Crystal & Symmetry & Case & Method & Remark & Result \\
\hline
trigonal Mn2Ga2Si & P-3m1, no. 164 & - & PET-OMat-S (machine-learned potential) & without LO-TO splitting & highest optical phonon frequency at Γ 357 cm^-1 \\
rhombohedral In5Ga2P5As2 & R3m, no. 160 & under biaxial strain of +0.75% in the (0001) plane & r²SCAN & - & frequency of the lowest Γ-point optical mode (negative values denote imaginary frequencies) 31.17 cm^-1 \\